formula  space group  method  result
Ti$_2$MoGeC$_2$  #194  r2SCAN meta-GGA  density ρ 6.50 g/cm³; formation energy ΔE$_{cp}$ relative to the most competing phases 79 meV/atom; cohesive energy 6.32 eV per atom; electronic DOS g(E$_F$) 0.43 per eV per atom
Ca$_3$La$_3$Au$_8$  #146  r2SCAN meta-GGA  density ρ 10.19 g/cm³; formation energy ΔE$_{cp}$ relative to the most competing phases 7 meV/atom; cohesive energy 4.11 eV per atom; electronic DOS g(E$_F$) 0.74 per eV per atom
Cr2VO7  P1  r²SCAN+U  density ρ 3.42 g/cm³; formation energy ΔE$_{cp}$ relative to the most competing phases 24 meV/atom
Li6GdAg3  C2/m  r2SCAN meta-GGA  density ρ 4.61 g/cm³; formation energy ΔE$_{cp}$ relative to the most competing phases 30 meV/atom; cohesive energy 2.32 eV per atom; electronic DOS g(E$_F$) 0.40 per eV per atom